Within r2SCAN, AlSiP3 (Pnma, #62) is found to have a square root of the a-axis mean-square displacement of Al at 298 K of 0.074 angstrom, a b-axis RMS displacement of Al at 298 K of 0.098 angstrom, a root-mean-square displacement of aluminum along the c axis at 298 K of 0.084 angstrom, a square root of the a-axis mean-square displacement of Si at 298 K of 0.075 angstrom, a b-axis RMS displacement of Si at 298 K of 0.068 angstrom and a root-mean-square displacement of silicon along the c axis at 298 K of 0.077 angstrom. K2GeSe3 (P-1) was studied in r2SCAN+rVV10, where its square root of the a-axis mean-square displacement of K at 298 K equals 0.186 angstrom, its b-axis RMS displacement of K at 298 K equals 0.180 angstrom, its root-mean-square displacement of potassium along the c axis at 298 K equals 0.167 angstrom, its square root of the a-axis mean-square displacement of Ge at 298 K equals 0.133 angstrom, its b-axis RMS displacement of Ge at 298 K equals 0.136 angstrom and its root-mean-square displacement of germanium along the c axis at 298 K equals 0.138 angstrom. Within r2SCAN, CaIn2S4 (Cccm, #66) is found to have a square root of the a-axis mean-square displacement of S at 298 K of 0.107 angstrom, a b-axis RMS displacement of S at 298 K of 0.123 angstrom and a root-mean-square displacement of sulfur along the c axis at 298 K of 0.110 angstrom. K3VO(CO3)(O2)2 (Cm, #8) was studied in r2SCAN, where its square root of the a-axis mean-square displacement of K at 298 K equals 0.164 angstrom, its b-axis RMS displacement of K at 298 K equals 0.134 angstrom, its root-mean-square displacement of potassium along the c axis at 298 K equals 0.136 angstrom, its square root of the a-axis mean-square displacement of V at 298 K equals 0.114 angstrom, its b-axis RMS displacement of V at 298 K equals 0.115 angstrom and its root-mean-square displacement of vanadium along the c axis at 298 K equals 0.107 angstrom. Within r2SCAN, Dy3NiGaS7 (P6_3, #173) is found to have a root-mean-square displacement of sulfur along the c axis at 298 K of 0.087 angstrom and a u_rms of S perpendicular to c at 298 K of 0.088 angstrom. Within r2SCAN, PbTaF7 (P2_1/m, #11) is found to have a square root of the a-axis mean-square displacement of Pb at 298 K of 0.120 angstrom, a b-axis RMS displacement of Pb at 298 K of 0.123 angstrom, a root-mean-square displacement of lead along the c axis at 298 K of 0.112 angstrom, a square root of the a-axis mean-square displacement of Ta at 298 K of 0.085 angstrom, a b-axis RMS displacement of Ta at 298 K of 0.091 angstrom and a root-mean-square displacement of tantalum along the c axis at 298 K of 0.097 angstrom. Within r2SCAN, GaCrV3Se8 (R3m, #160) is found to have a root-mean-square displacement of gallium along the c axis at 298 K of 0.087 angstrom, a u_rms of Ga perpendicular to c at 298 K of 0.086 angstrom, a root-mean-square displacement of chromium along the c axis at 298 K of 0.082 angstrom, a u_rms of Cr perpendicular to c at 298 K of 0.088 angstrom, a root-mean-square displacement of vanadium along the c axis at 298 K of 0.097 angstrom and a u_rms of V perpendicular to c at 298 K of 0.084 angstrom. Li2BaCaP2 (P-3m1, #164) was studied in r2SCAN, where its root-mean-square displacement of lithium along the c axis at 298 K equals 0.219 angstrom, its u_rms of Li perpendicular to c at 298 K equals 0.115 angstrom, its root-mean-square displacement of barium along the c axis at 298 K equals 0.105 angstrom, its u_rms of Ba perpendicular to c at 298 K equals 0.110 angstrom, its root-mean-square displacement of calcium along the c axis at 298 K equals 0.101 angstrom and its u_rms of Ca perpendicular to c at 298 K equals 0.120 angstrom. pentahydrite (MgSO4·5H2O) was studied in r2SCAN+rVV10, where its square root of the a-axis mean-square displacement of S at 298 K equals 0.096 angstrom, its b-axis RMS displacement of S at 298 K equals 0.100 angstrom, its root-mean-square displacement of sulfur along the c axis at 298 K equals 0.098 angstrom, its square root of the a-axis mean-square displacement of O at 298 K equals 0.131 angstrom, its b-axis RMS displacement of O at 298 K equals 0.138 angstrom and its root-mean-square displacement of oxygen along the c axis at 298 K equals 0.134 angstrom. Within r2SCAN+rVV10, Ta4BTe8 (Pbam, #55) is found to have a square root of the a-axis mean-square displacement of Te at 298 K of 0.094 angstrom, a b-axis RMS displacement of Te at 298 K of 0.086 angstrom and a root-mean-square displacement of tellurium along the c axis at 298 K of 0.100 angstrom. BaNi2(PO4)2 (R-3, #148) was studied in r2SCAN+U, where its root-mean-square displacement of oxygen along the c axis at 298 K equals 0.092 angstrom and its u_rms of O perpendicular to c at 298 K equals 0.079 angstrom. Within r2SCAN+rVV10, CuGa2AsTe2 (I-4m2, #119) is found to have a root-mean-square displacement of tellurium along the c axis at 298 K of 0.095 angstrom and a u_rms of Te perpendicular to c at 298 K of 0.097 angstrom.